Simulation summary

Compound	Space group	Theory	Magnetisation [T]	Spin polarisation at Fermi level [%]
V4AuC2As	P-6m2	r²SCAN	0.077	9
Fe4TiP2	P42/mnm, No. 136	r²SCAN	1.24	-28